Computed values

PET-OMAD-S (machine-learned potential) run on La2Pt2Ge3 (P21/m), K substituting for La (9-fold site), 1 in 8 finished: energy of substitution = 2.22 eV
r2SCAN meta-GGA run on NbCuAuZn (P4mm) finished: spectral width of the hyperbolic regime = 0.00 eV, average interband ε₂ between 800 and 2500 nm = 36
r2SCAN meta-GGA run on MgZn2O3 (I4/mmm) finished: ΔH_f = -2.02 eV/atom
r2SCAN meta-GGA run on SrCaPd2Ga4 (Amm2) finished: ΔH_f = -0.67 eV/atom